NiBeSi (space group Cmce) by DFT-r2SCAN => modulus of rigidity (G) 98 GPa, tensile modulus 240 GPa
TaAsTe (space group Immm) by DFT-r2SCAN => modulus of rigidity (G) 59.4 GPa, tensile modulus 150 GPa, ν 0.26, D_calc 10 g/cc, K 101 GPa, universal anisotropy index A^U 0.38
ZrCu4Ga (space group F-43m) by DFT-r2SCAN => modulus of rigidity (G) 20.5 GPa, tensile modulus 58.8 GPa, ν 0.43, D_calc 8.36 g/cc, K 146 GPa, universal anisotropy index A^U 62
orthorhombic DySI (space group Pmmn) by r²SCAN+rVV10 => modulus of rigidity (G) 15.4 GPa, tensile modulus 37.5 GPa, ν 0.22, D_calc 5.26 g/cc, K 15.2 GPa, universal anisotropy index A^U 3.1; vs experiment: DySI (hexagonal): density = 5.23 g/cm³ (X-ray density)